Simulation summary

GGA-PBEsol gives Ru2Pt2NiAl5 (No. 123) a unit cell volume of 133.0 Å³, a number of formula units Z of 1 and a volume per atom of 13.30 Å³.